Calculated properties

ordered Si₀.₅Ge₀.₅C in Pmn2₁, No. 31 was studied in GFN1-xTB (tight binding), where its hole conductivity effective mass (directional harmonic mean) equals 0.818 mₑ, its Hill-averaged shear modulus GH equals 99.52 GPa, its VRH Young's modulus equals 250.9 GPa, its enthalpy of mixing ΔH_mix from the P42/mnm end members SiC and GeC equals -72.15 meV per atom, its Poisson's ratio (Hill) equals 0.261 and its Vickers hardness (empirical model) equals 15.03 GPa.